According to r²SCAN, crystalline NbZrC2 on amorphous HfO2 (remark: a learned potential made the glass) has a work function of the parted electrode of 3.311 eV and a unrelaxed work of separation of 1.782 J/m².
At the r²SCAN level, largely disordered Mo3Ca on amorphous ZrO2 with 7 O/nm² between them (remark: a learned potential made the glass) shows a work function of the parted electrode of 3.230 eV.
At the r²SCAN level, the Re3Mn/a-Al2O3 interface (remark: a learned potential made the glass) shows a work function of the parted electrode of 4.422 eV and a unrelaxed work of separation of 2.237 J/m².
According to r²SCAN, crystalline Mo3TaN4 on amorphous Al2O3 (remark: a learned potential made the glass) has a work function of the parted electrode of 3.559 eV and a unrelaxed work of separation of 1.528 J/m².
According to r²SCAN, the PtSi3/a-Al2O3 interface (remark: a learned potential made the glass) has a work function of the parted electrode of 4.736 eV and a unrelaxed work of separation of 1.827 J/m².
According to r²SCAN, Al3Cd on amorphous Al2O3 (remark: a learned potential made the glass) has a work function of the parted electrode of 4.12 eV and a unrelaxed work of separation of 1.34 J/m².
According to r²SCAN, the largely disordered Zr3Rh/a-Al2O3 interface, with 4.5 O/nm² at the interface (remark: a learned potential made the glass) has a work function of the parted electrode of 3.728 eV.
At the r²SCAN level, the largely disordered LuPt/a-Al2O3 interface, with 2 O/nm² at the interface (remark: a learned potential made the glass) shows a work function of the parted electrode of 3.471 eV and a unrelaxed work of separation of 3.470 J/m².